First-principles data

## TiRb2F4Cl2 (space group C2/m, monoclinic)
r2SCAN+D3(BJ) results
remark: doubtful
harmonic average of the effective mass of holes over crystal directions: 4.893 mₑ

## In5RhSc (space group P4/mmm, tetragonal)
WC results
theoretical E_gap: 0.00 eV

## RhMnSi (space group P-62m, hexagonal)
r²SCAN results
Mn 3d projected DOS at the Fermi level (states/eV per Mn atom): 0.21
Rh 4d projected DOS at the Fermi level (states/eV per Rh atom): 0.25
Si 3p projected DOS at the Fermi level (states/eV per Si atom): 0.17

## LiBaPu2N4 (space group Cmcm)
r²SCAN results
plutonium site moment: 3.42 μB

## Sr2CoNbO6 (space group Fm-3m)
r2SCAN+U results
stiffness matrix element C11: 357 GPa
stiffness matrix element C12: 103 GPa
stiffness matrix element C44: 110 GPa

## PtZnLa2O6 (space group P21/c, monoclinic), conduction-band electrons
r2SCAN + spin-orbit coupling results
absolute Seebeck coefficient S(T = 600 K) at doping level N = 1e+18 cm⁻³: -703 uV/K
absolute Seebeck coefficient S(T = 600 K) at doping level N = 1e+19 cm⁻³: -504 uV/K
absolute Seebeck coefficient S(T = 600 K) at doping level N = 1e+20 cm⁻³: -309 uV/K
absolute Seebeck coefficient S(T = 600 K) at doping level N = 1e+21 cm⁻³: -130 uV/K

## ScRbFr2I6 (space group Fm-3m, cubic)
HSE06 results
theoretical smallest valence-to-conduction band separation at the same k-point: 3.61 eV
theoretical band gap including spin-orbit coupling: 3.39 eV
theoretical SOC-corrected minimum direct gap: 3.43 eV

## Cu2SnSe2S (space group Cc)
the study of doping limits (r2SCAN, against HSE06's band edges) results
p-type Fermi-level pinning energy above the valence-band maximum: -0.41 eV
n-type pinning energy below the CBM: -0.351 eV

## ordered GeBr0.5Cl1.5 (space group C2/m, monoclinic)
r2SCAN+rVV10 results
theoretical smallest valence-to-conduction band separation at the same k-point: 2.81 eV

## GaMoO3 (space group C2/c), at 600 K
r2SCAN+U results
median free path ℓ of the phonons that carry heat: 43 nm
median phonon group velocity (heat-carrying modes): 3.1 km/s
median heat-carrier lifetime: 12 ps

## AuLiCs2F6 (space group I4/mmm, tetragonal)
TASK results
theoretical E_gap: 2.19 eV

## C12H11FeNO5S (space group P-1)
r2SCAN+rVV10 shifted to the HSE06 gap results
photon energy at which the direct absorption coefficient reaches 1 μm⁻¹: 3.93 eV
theoretical absorption edge offset above Eg: 0.02 eV
photon energy at which the direct absorption coefficient reaches 10 μm⁻¹: 4.07 eV
optical absorption coefficient for vertical transitions at a wavelength of 589 nm: 0.00 per μm
ideal PCE at 0.5 μm absorber thickness (direct transitions only): 0.1 %

## InPt2Mg8 (space group C2/m, monoclinic)
r²SCAN results
N(EF) including spin-orbit coupling: 0.32 per eV per atom

## Mg2SiO4 (space group P-3m1, trigonal), +3% equibiaxial strain in (0001), other strain components zero
r²SCAN results
min. optical phonon freq. at Γ (imag. as negative): 152.3 cm-1
ε∞ (isotropic average): 2.694
static refractive index n(0) averaged over directions: 1.641
Δn (ne − no): 0.016
experiment: unstrained Mg2SiO4 (forsterite, Pnma): size of the birefringence 0.035 (at 589 nm, gamma minus alpha); unstrained Mg2SiO4 (olivine): refractive index 1.651 (at 589 nm, mean index)

## PtNi3 (space group P63/mmc, hexagonal)
r2SCAN + spin-orbit coupling results
spin contribution to the magnetization: 0.70 T
experiment: Ni0.75Pt0.25 (alloy): saturation moment per atom 0.44 μB

## Y4Ni2Ge4Bi (space group C2/m, monoclinic)
r²SCAN results
Y 4d PDOS per atom integrated over occupied states: 2.1
occupied Y 4d band center relative to the Fermi level: -2.56 eV
Ni 3d PDOS per atom integrated over occupied states: 8.9
occupied Ni 3d band center relative to the Fermi level: -1.99 eV
Ge 4s PDOS per atom integrated over occupied states: 1.4
occupied Ge 4s band center relative to the Fermi level: -8.92 eV

## TaIr glass
r²SCAN results
remark: a learned potential made the glass; some cells are partly ordered; this method failed its lab check
thermal conductivity at 300 K: 4.12 W/(m·K)
thermal conductivity (electronic, 300 K): 3.57 W/(m·K)
lattice thermal conductivity κL at 300 K: 0.55 W/(m·K)

## Cs3H2F (space group P-3m1, trigonal)
r²SCAN results
harmonic average of the effective mass of holes over crystal directions: 1.685 mₑ

## InAg2YO4 (space group P-3m1, trigonal)
r²SCAN results
modulus of rigidity: 30.1 GPa
Young's modulus: 83.4 GPa
Poisson ratio (ν): 0.38
crystal density: 6.41 g/cm³
bulk modulus under hydrostatic loading: 116 GPa
universal elastic anisotropy index: 5.9

## AlZn2Au2 (space group Pmmn, orthorhombic)
r²SCAN results
modulus of rigidity: 16.6 GPa
Young's modulus: 47.3 GPa
Poisson ratio (ν): 0.43
crystal density: 10.6 g/cm³
bulk modulus under hydrostatic loading: 106 GPa
universal elastic anisotropy index: 1.7

## CaIr2Ga5 (space group Immm)
r²SCAN results
free-carrier plasma energy without interband screening: 4.58 eV
minimum principal-axis bare plasma energy ħω_p,min: 3.98 eV
energy of the lowest plasmon mode: 14.81 eV
−ε′/ε″ (633 nm): 0.10
total solar absorptance of an opaque surface: 40 %
VLT (10 nm film): 26 %

## InPt7P2 (space group I4/mmm, tetragonal)
r²SCAN results
stiffness matrix element C11: 286 GPa
stiffness matrix element C12: 213 GPa
stiffness matrix element C13: 181 GPa
stiffness matrix element C33: 268 GPa
stiffness matrix element C44: 48.2 GPa
stiffness matrix element C66: 109 GPa

## AlZnBS4 (space group I-4, tetragonal)
HSE06 results
net spin moment: 0.00 Bohr magnetons per atom

## LiMn(SO4)(OH) (space group P21/c), at 300 K
r2SCAN+U results
frequency at which the normalised accumulated lattice thermal conductivity for 100 nm crystallites reaches 50%: 61 cm-1
frequency at which the normalised accumulated lattice thermal conductivity for 100 nm crystallites reaches 90%: 152 cm-1

## Bi3O2(PO4)2 (space group P-1)
r²SCAN results
stiffness matrix element C44: 54.8 GPa
stiffness matrix element C55: 43.2 GPa
stiffness matrix element C66: 41.3 GPa
stiffness matrix element C14: -5.1 GPa
stiffness matrix element C15: 4.4 GPa
stiffness matrix element C16: -0.1 GPa

## CaF2 (space group Fm-3m, cubic)
optB86b-vdW results
formation energy from the elements: -4.11 eV/atom
experiment: formation enthalpy -1228 kJ/mol (298 K)

## GaBNSb (space group P3m1, trigonal), at the lattice parameters of AlBNSb
rev-vdW-DF2 results
theoretical E_gap: 0.00 eV

## AuMg6Li2 (space group P-3m1, trigonal)
r²SCAN results
mean Bader charge on lithium atoms: 0.84 e
mean Bader charge on gold atoms: -3.97 e

## ordered CsCuTe0.25Se0.75 (space group Cm, monoclinic)
r²SCAN results
formation energy from the elements: -0.82 eV/atom

## AuNiV6 (space group Pm-3, cubic)
r²SCAN results
V 3d PDOS per atom integrated over occupied states: 4.0
occupied V 3d band center relative to the Fermi level: -1.69 eV
Ni 3d PDOS per atom integrated over occupied states: 8.7
occupied Ni 3d band center relative to the Fermi level: -2.50 eV
Au 5d PDOS per atom integrated over occupied states: 9.4
occupied Au 5d band center relative to the Fermi level: -6.36 eV

## IrLiK3O4 (space group C2/c, monoclinic), 300 K
r²SCAN results
frequency below which phonons contribute 50% of κL: 46 cm-1
frequency below which phonons contribute 90% of κL: 203 cm-1

## CsPO2S (space group P-1, triclinic)
r2SCAN+rVV10 results
density of states effective mass for electrons: 0.49 mₑ
CB effective density of states at 300 K: 8.7e+18 per cm³
energy difference between the first and second conduction bands: 0.61 eV
mh*: 6.8 mₑ
DOS effective mass m*_DOS (holes): 6.0 mₑ
NV (300 K): 3.7e+20 per cm³